First-principles data

- hexagonal SmCuPb in P6₃mc, holes: r2SCAN+SOC (remark: The undoped crystal's own electrons and holes change the coefficient by 10 μV/K or more up to 10²⁰ per cm³ at 300 K, up to 10²⁰ at 600 K and up to 10²¹ at 900 K, and the second set's often at heavier doping and lower temperature too. Those values, of which some even have their sign reversed, hang on the overlap, and on giving electrons and holes the same relaxation time. r2SCAN can close a real gap. In the DFT code and without spin-orbit coupling, HSE06 gives these bands no gap) highest power factor normalised by the relaxation time at room temperature 0.18 ×10¹⁰ W/(m K² s), highest power factor normalised by the relaxation time at 600 K 1.3 ×10¹⁰ W/(m K² s), highest power factor normalised by the relaxation time at 900 K 2.6 ×10¹⁰ W/(m K² s)
- orthorhombic LiB₁₃C₂ in Imma, n-type carriers: HSE06+SOC highest power factor normalised by the relaxation time at room temperature 10 ×10¹⁰ W/(m K² s), highest power factor normalised by the relaxation time at 600 K 31 ×10¹⁰ W/(m K² s), highest power factor normalised by the relaxation time at 900 K 54 ×10¹⁰ W/(m K² s)
- austinite CaZn(AsO₄)(OH), holes: r2SCAN+SOC highest power factor normalised by the relaxation time at room temperature 14 ×10¹⁰ W/(m K² s), highest power factor normalised by the relaxation time at 600 K 19 ×10¹⁰ W/(m K² s), highest power factor normalised by the relaxation time at 900 K 21 ×10¹⁰ W/(m K² s)
- Sb2S3 in P-1, holes: r2SCAN+SOC highest power factor normalised by the relaxation time at room temperature 6.8 ×10¹⁰ W/(m K² s), highest power factor normalised by the relaxation time at 600 K 13 ×10¹⁰ W/(m K² s), highest power factor normalised by the relaxation time at 900 K 18 ×10¹⁰ W/(m K² s)
- orthorhombic PbAlO(BO₃) in Pnma, n-type carriers: r2SCAN+SOC highest power factor normalised by the relaxation time at room temperature 16 ×10¹⁰ W/(m K² s), highest power factor normalised by the relaxation time at 600 K 30 ×10¹⁰ W/(m K² s), highest power factor normalised by the relaxation time at 900 K 40 ×10¹⁰ W/(m K² s)
- TlCu3Se2 in C2/m, electrons: HSE06+SOC (S²σ/τ)_max at room temperature subject to abs(S) ≥ 100 μV/K 9.5 ×10¹⁰ W/(m K² s)
- rhombohedral Cs₆OCl₄ in R3̄c, holes: r2SCAN+SOC (remark: The holes are so heavy that they may hop rather than move in bands, which the calculation assumes) highest power factor normalised by the relaxation time at room temperature 3.6 ×10¹⁰ W/(m K² s), highest power factor normalised by the relaxation time at 600 K 2.1 ×10¹⁰ W/(m K² s), highest power factor normalised by the relaxation time at 900 K 1.4 ×10¹⁰ W/(m K² s)
- Ba2YGaS5 in P-1, electrons: r2SCAN+SOC highest power factor normalised by the relaxation time at room temperature 3.8 ×10¹⁰ W/(m K² s), highest power factor normalised by the relaxation time at 600 K 10 ×10¹⁰ W/(m K² s), highest power factor normalised by the relaxation time at 900 K 17 ×10¹⁰ W/(m K² s)